Calculated properties

We ran r²SCAN on the (120) YbS2 surface (P-1) (outermost layer 2 S, subsurface 5 S) and found that its vacuum work function is 5.53 eV. When LiTa2N3 (Pmmn) is calculated with r²SCAN, the E_form is -1.35 eV atom⁻¹.